1. orthorhombic Ca₂GeSe₃ (Immm): r²SCAN+rVV10 (remark: has imaginary modes) wavenumber of the most imaginary phonon mode -119 cm⁻¹, ω_max 256 cm⁻¹, ωLO,max at Γ 256 cm⁻¹
2. triclinic Mg₂MnAs₂O₈ (P1̄): r²SCAN (remark: doubtful: it includes the strain energy of another functional's geometry) formation energy per atom -2.08 eV per atom
3. trigonal NaNiInCl₆ (P3̄1c): r²SCAN+U VBM-referenced center of mass of the occupied Cl 3p partial DOS -1.47 eV
4. Cs2NaCeF6 (Fm-3m): HSE06 calculated Eg^dir 4.49 eV
5. ordered Sb₂S₀.₅Te₂.₅, P-on-Te substitution (site 3 of 3) in a sheet, site fraction 1/10: MACE-MPA-0 (machine-learned potential) substitutional energy 1.12 eV
6. MgZnSe2 (Cm), Zn on Se's site, site 2a at 0.93 0 0.32: DD-RSH-CAM (remark: further charges may be stable) (2+/1+) charge transition level above the VBM 2.15 eV, (2+/1+) charge transition level below the CBM 1.63 eV, (1+/0) charge transition level above the VBM 2.33 eV, (1+/0) charge transition level below the CBM 1.44 eV, (0/1-) charge transition level above the VBM 3.30 eV, (0/1-) charge transition level below the CBM 0.48 eV
7. orthorhombic silicon monoselenide (SiSe) (Cmc2₁), T/K = 300: r²SCAN+rVV10 phonon frequency at which cumulative κ_lat reaches 50% of the total 71 cm⁻¹, phonon frequency at which cumulative κ_lat reaches 90% of the total 240 cm⁻¹
8. HP-KB3O5 (C2/c): r²SCAN C44 52.8 GPa, C55 62.6 GPa, C66 86.5 GPa, C15 -57.2 GPa, C25 -22.9 GPa, C35 -37.1 GPa
9. monoclinic AgPd₃F₉ (C2/c): r²SCAN ρ_calc 4.94 g cm⁻³
10. Al5N2P3 (R3m): GAM formation energy per atom 0.06 eV per atom
11. tetragonal Sr₂CaAl₇ (P4̄m2): OFR2 (remark: doubtful) density of states N(E) averaged over approximately EF ± 0.2 eV 0.336 states/eV per atom
12. orthorhombic CdVO₃ (Pnma), T/K = 600: r²SCAN+U phonon frequency at which cumulative κ_lat reaches 50% of the total 52 cm⁻¹, phonon frequency at which cumulative κ_lat reaches 90% of the total 536 cm⁻¹